monoclinic C12H10N2O5Pb in Cc by r2SCAN+rVV10 => me* 8.00 m₀
tetragonal ZnRuTeO6 in P42nm by r2SCAN meta-GGA => me* 3.80 m₀
Co3Se4 in C2/m by HSE06 hybrid DFT => me* 0.52 m₀
Pb3O4 in P42/mbc by r2SCAN meta-GGA => me* 0.42 m₀
Al7PAs4Sb2 in R3m by BEEF-vdW => me* 0.15 m₀
orthorhombic Cs2NiMoSe4 in Fddd by r2SCAN+rVV10 => me* 2.70 m₀
scheelite-type YVO4 in I41/a, -1.2% biaxial strain in the (100) plane by OFR2 (remark: doubtful) => me* 3.13 m₀
rhombohedral ordered Ba1.5Sr0.5MgTeO6 in R3m by r2SCAN meta-GGA => me* 0.39 m₀
tetragonal Li2PbSnS2Se2 in P-42m, P2 order with 67% unlike pairs by HLE16 => me* 1.21 m₀
monoclinic ordered Rb0.5Na0.5YCl4 in P2/m by r2SCAN+rVV10 => me* 1.90 m₀
RbIrS2 in R-3m by r2SCAN meta-GGA => me* 0.39 m₀
monoclinic ordered Pb2SnS1.5Se1.5 in Cm by r2SCAN meta-GGA => me* 0.16 m₀
rhombohedral Ag3HfF7 in R3m by DFT (PBEsol) => me* 0.59 m₀
rhombohedral InSbF6 in R-3, on the lattice of InAsF6 by AM05 => me* 0.89 m₀
tetragonal TlAcNb2O7 in P4/mmm by r2SCAN meta-GGA => me* 0.58 m₀
monoclinic NaAgGaAlO4 in Pc by r2SCAN+rVV10, without spin-orbit coupling, over all directions => me* 0.39 m₀